Calculated properties

r2SCAN meta-GGA run on Y2MgIr3Ge4 [P-4m2] finished: 4p-projected electron count per Ge site in the occupied bands = 3.0, Ge 4p-band center vs. EF (occupied states) = -3.74 eV